Calculated properties

Mo$_5$RuRhAl (Pmm2, No. 25) was studied in HISS, where its volume of the unit cell equals 116.5 Å³ and its number of atoms in the cell equals 8. WPt3 (P63/mmc) was studied in AM05, where its volume of the unit cell (Z = 2) equals 119.7 Å³.